Crystal	Symmetry	Case	Functional	Remark	Result
orthorhombic calcium magnesium bismuth antimonide (Ca2MgBiSb)	Cmc2_1	electron transport	HSE06 with spin–orbit coupling	-	maximum PF/τ at 300 K 3.9 ×10¹⁰ W/(m K² s); maximum PF/τ at 600 K 10 ×10¹⁰ W/(m K² s); maximum PF/τ at 900 K 18 ×10¹⁰ W/(m K² s)
orthorhombic perovskite sodium tantalate	Pnma	electron transport	HSE06 with spin–orbit coupling	-	(PF/τ)_max (300 K, abs(S) ≥ 100 μV/K) 21 ×10¹⁰ W/(m K² s)
monoclinic bismuth selenide (Bi2Se3)	P2_1/m	electron transport	r²SCAN with spin–orbit coupling	The undoped crystal's own electrons and holes change the coefficient by 10 μV/K or more up to 10¹⁸ per cm³ at 600 K and up to 10¹⁹ at 900 K, and the second set's often at heavier doping and lower temperature too. Those values hang on the gap, and on giving electrons and holes the same relaxation time. r2SCAN usually makes a gap too narrow. HSE06 gives these bands a gap of 0.62 eV	maximum PF/τ at 300 K 7.4 ×10¹⁰ W/(m K² s); maximum PF/τ at 600 K 15 ×10¹⁰ W/(m K² s); maximum PF/τ at 900 K 20 ×10¹⁰ W/(m K² s)
monoclinic neodymium metaborate (NdB3O6)	C2/c	p-type transport	HSE06	-	maximum PF/τ at 300 K 11 ×10¹⁰ W/(m K² s); maximum PF/τ at 600 K 25 ×10¹⁰ W/(m K² s); maximum PF/τ at 900 K 32 ×10¹⁰ W/(m K² s)
monoclinic SbO(PO4)	C2/c	p-type transport	HSE06 with spin–orbit coupling	-	maximum PF/τ at 300 K 13 ×10¹⁰ W/(m K² s); maximum PF/τ at 600 K 20 ×10¹⁰ W/(m K² s); maximum PF/τ at 900 K 22 ×10¹⁰ W/(m K² s)
rhombohedral ordered Sn0.125Ge0.875Te	R3m	p-type transport	HSE06 with spin–orbit coupling	-	maximum PF/τ at 300 K 17 ×10¹⁰ W/(m K² s); maximum PF/τ at 600 K 45 ×10¹⁰ W/(m K² s); maximum PF/τ at 900 K 68 ×10¹⁰ W/(m K² s)
elpasolite CLYC	-	p-type transport	r²SCAN with spin–orbit coupling	-	maximum PF/τ at 300 K 27 ×10¹⁰ W/(m K² s); maximum PF/τ at 600 K 43 ×10¹⁰ W/(m K² s); maximum PF/τ at 900 K 50 ×10¹⁰ W/(m K² s)
orthorhombic indium gallium zinc oxide (ZnInGaO4)	Cmcm	electron transport	HSE06 with spin–orbit coupling	-	maximum PF/τ at 300 K 2.0 ×10¹⁰ W/(m K² s); maximum PF/τ at 600 K 5.7 ×10¹⁰ W/(m K² s); maximum PF/τ at 900 K 10 ×10¹⁰ W/(m K² s)
tetragonal digallium pentatelluride (Ga2Te5)	I4/m	electron transport	HSE06 with spin–orbit coupling	-	maximum PF/τ at 300 K 18 ×10¹⁰ W/(m K² s); maximum PF/τ at 600 K 50 ×10¹⁰ W/(m K² s); maximum PF/τ at 900 K 78 ×10¹⁰ W/(m K² s)
orthorhombic BaGeN2	Cmce	p-type transport	r²SCAN with spin–orbit coupling	-	maximum PF/τ at 300 K 8.6 ×10¹⁰ W/(m K² s); maximum PF/τ at 600 K 32 ×10¹⁰ W/(m K² s); maximum PF/τ at 900 K 50 ×10¹⁰ W/(m K² s)
rhombohedral silicon oxide phosphate (Si5O(PO4)6)	R-3	p-type transport	r²SCAN with spin–orbit coupling	The holes are so heavy that they may hop rather than move in bands, which the calculation assumes	maximum PF/τ at 300 K 8.3 ×10¹⁰ W/(m K² s); maximum PF/τ at 600 K 8.9 ×10¹⁰ W/(m K² s); maximum PF/τ at 900 K 8.7 ×10¹⁰ W/(m K² s)
NbAs2	C2/m	electrons	HSE06 with spin–orbit coupling	-	maximum PF/τ at 300 K 11 ×10¹⁰ W/(m K² s); maximum PF/τ at 600 K 30 ×10¹⁰ W/(m K² s); maximum PF/τ at 900 K 44 ×10¹⁰ W/(m K² s)
TlBiTe2	R-3m	electrons	r²SCAN with spin–orbit coupling	The undoped crystal's own electrons and holes change the coefficient by 10 μV/K or more up to 10¹⁹ per cm³ at 300 K, up to 10¹⁹ at 600 K and up to 10²⁰ at 900 K, and the second set's often at heavier doping and lower temperature too. Those values hang on the gap, and on giving electrons and holes the same relaxation time. r2SCAN usually makes a gap too narrow. HSE06 gives these bands a gap of 0.05 eV	maximum PF/τ at 300 K 9.6 ×10¹⁰ W/(m K² s); maximum PF/τ at 600 K 30 ×10¹⁰ W/(m K² s); maximum PF/τ at 900 K 61 ×10¹⁰ W/(m K² s)
monoclinic SrTiSiO5	C2/c	p-type transport	r²SCAN with spin–orbit coupling	-	maximum PF/τ at 300 K 16 ×10¹⁰ W/(m K² s); maximum PF/τ at 600 K 29 ×10¹⁰ W/(m K² s); maximum PF/τ at 900 K 32 ×10¹⁰ W/(m K² s)
monoclinic ordered CuGaTe1.5Se0.5	C2	electron transport	HSE06 with spin–orbit coupling	-	(PF/τ)_max (300 K, abs(S) ≥ 100 μV/K) 3.8 ×10¹⁰ W/(m K² s); (PF/τ)_max (600 K, abs(S) ≥ 100 μV/K) 18 ×10¹⁰ W/(m K² s); (PF/τ)_max (900 K, abs(S) ≥ 100 μV/K) 44 ×10¹⁰ W/(m K² s)
Mg4ZrN4	P-1	electrons	r²SCAN with spin–orbit coupling	-	maximum PF/τ at 300 K 2.7 ×10¹⁰ W/(m K² s); maximum PF/τ at 600 K 7.3 ×10¹⁰ W/(m K² s); maximum PF/τ at 900 K 13 ×10¹⁰ W/(m K² s)